Computed values

With r2SCAN, we obtain for CoTi2WN5 (space group P1) a formation energy from the elements of -0.9 eV atom⁻¹.
With PBEsol, we obtain for cubic perovskite NiTlF₃ (space group Pm3̄m) a formation energy from the elements of -1.7 eV atom⁻¹.